{"formula": "Ba2Pt3AuIn4", "sg": "P-4m2, No. 115", "xc": "DFT (r2SCAN)", "principal component of the electric field gradient at the barium site [×10²¹ V/m²]": 1.03, "absolute value of eQV_zz/h at the barium nucleus [MHz]": 5.89, "highest ν_NQR(Ba) [MHz]": 2.96}
{"formula": "YMgInTe3", "sg": "Cmcm, No. 63", "xc": "r²SCAN+rVV10", "principal component of the electric field gradient at the indium site [×10²¹ V/m²]": -2.25, "electric field gradient asymmetry η at the indium nucleus": 0.74, "absolute value of eQV_zz/h at the indium nucleus [MHz]": 42.0, "highest ν_NQR(In) [MHz]": 6.69}